According to optPBE-vdW, Sn2Zn2TeSSe2 [P3m1] has a conventional cell volume of 237.9 Å³, a number of atoms in the cell of 8 and a volume per atom of 29.73 Å³.
At the SevenNet-l3i5 (machine-learned potential) level, Fe2AlO4 spinel [Fd-3m] shows a unit-cell volume (Z = 8) of 588.0 Å³ and a volume per atom of 10.50 Å³.
According to DFT (LDA), cubic Ba<sub>3</sub>ZnO [Pm-3m] has a conventional cell volume of 151.1 Å³ and a number of formula units Z of 1.
According to DFT-r2SCAN, tetragonal BaGaInS<sub>4</sub> [P4/nbm] has a cell volume of 376.7 Å³ and a number of atoms in the cell of 14.
According to optB86b-vdW, CaNH [R3m] has a unit cell volume (hexagonal axes, Z = 3) of 100.1 Å³ and a volume per atom of 11.12 Å³.
At the DFT-PBEsol level, trigonal In<sub>2</sub>ScN<sub>3</sub> [P-3m1] shows a unit cell volume (Z = 1) of 72.23 Å³ and a volume per atom of 12.04 Å³.
According to DFT-r2SCAN, tetragonal AgZn<sub>2</sub>AlS<sub>4</sub> [I-42m] has a cell volume V of 325.6 Å³, a number of formula units Z of 2 and a volume per atom of 20.35 Å³.
At the DFT-r2SCAN level, tetragonal NdPaO<sub>4</sub> [I4<sub>1</sub>/amd] shows a volume of the unit cell of 327.6 Å³, a number of formula units Z of 4 and a volume per atom of 13.65 Å³.
According to r2SCAN+rVV10, tetragonal ThCl<sub>2</sub>F<sub>2</sub> [I4/m] has a unit cell volume of 909.2 Å³ and a number of atoms in the cell of 40.
According to DFT-r2SCAN, orthorhombic CuZrTiS<sub>4</sub> [Imma] has a cell volume V (Z = 4) of 532.3 Å³.
According to DFT-r2SCAN, CsCuZrS3 [Cmcm] has a unit cell volume of 579.1 Å³ and a number of formula units Z of 4.
At the SCAN+rVV10 level, orthorhombic Sr<sub>2</sub>CuPdAl<sub>6</sub> [Amm2] shows a volume of the conventional unit cell of 403.3 Å³ and a number of atoms in the cell of 20.
At the B3LYP level, brucite Mg(OH)2 [P-3m1] shows a conventional cell volume (5 atoms) of 43.05 Å³.
According to r2SCAN+rVV10, monoclinic Fr<sub>2</sub>PuSe<sub>3</sub> [C2/m] has a unit cell volume of 897.1 Å³ and a number of formula units Z of 4.
At the DFT-r2SCAN level, tetragonal V<sub>2</sub>AuGe [I4/mmm] shows a cell volume of 120.5 Å³ and a number of atoms in the cell of 8.
At the PET-MAD-S 1.6 (machine-learned potential) level, tetragonal BaZrIn<sub>6</sub> [P4/mmm] shows a cell volume V of 208.5 Å³ and a number of formula units Z of 1.